Compound	Space group	System	Theory	Remark	Result
Co(0001)–NaCl(001) interface	-	-	r2SCAN+rVV10	this method failed a lab check: a work of adhesion's change between two substrates	interfacial work of separation 0.43 J m-2; metal–substrate work of adhesion W_a (not exceeding 2σ_metal) 0.43 J m-2; equilibrium wetting angle θ_eq 146 degrees
AuCsI2Br	I4/mmm, #139	-	r2SCAN+rVV10	-	number of electrons in occupied 5p states per Cs atom 6.0; normalized first moment of the occupied Cs 5p projected density of states about the VBM -7.77 eV; number of electrons in occupied 5d states per Au atom 9.5; normalized first moment of the occupied Au 5d projected density of states about the VBM -3.67 eV; number of electrons in occupied 5p states per I atom 5.3; normalized first moment of the occupied I 5p projected density of states about the VBM -1.95 eV
Cs3ReF8	P63mc	-	r2SCAN	-	total magnetic moment per atom 0.2 μB per atom
PdCaTeO6(10-12)	P-31c, #163	top layer 2 O, then 2 O and PdTe	r2SCAN	-	filled surface-state level above E_v 1.33 eV; energy of the lowest unoccupied surface state below the CBM 0.27 eV; mean in-plane tensile surface stress 0.7 N/m
Ni3Ir8	C2/m	-	r2SCAN	-	NN Ni–Ir separation 2.63 Å; shortest Ir–Ir bond length 2.64 Å
gallium replacing silicon at the interface between TiN(001) and Si(001)	-	1.35×10¹⁴ per cm²	r2SCAN	an idealized interface; this method failed its lab check	interface segregation energy E_seg with respect to bulk Si -1.21 eV; n-type SBH modulation by the interfacial dopant, relative to the undoped contact 0.12 eV
LaOsSi	P4/nmm	-	r2SCAN+rVV10	-	density 9.23 g cm⁻³; E_compound − E_competing phases -36 meV/atom; atomisation energy per atom 6.57 eV/atom; DOS at the Fermi level 0.72 per eV per atom
Hf3Pb2C2	P-6m2	-	r2SCAN	-	G 51 GPa; modulus of elasticity in tension 132 GPa